ordered PtS0.5Se0.5 (P-6m2) was studied in MACE-MPA-0 (machine-learned potential) (remark: without LO-TO splitting), where its ω_max(Γ) equals 151 cm⁻¹.

As measured, Si (Fd-3m) at ambient pressure has a highest zone-centre phonon of 520 cm⁻¹ (Raman scattering). diamond cubic Si (Fd-3m) (at 6 GPa) was studied in PET-OMAD-S (machine-learned potential) (remark: without LO-TO splitting), where its ω_max(Γ) equals 538 cm⁻¹.